{"compound": "La2PbTe", "space_group": "R-3m", "method": "the RPA on the volume (on r²SCAN's orbitals)", "V_0 (RPA) [A^3/atom]": 34.77}
{"compound": "Fr2SbH", "space_group": "Pnma", "method": "the RPA on the volume (on r²SCAN's orbitals)", "V_0 (RPA) [A^3/atom]": 41.18}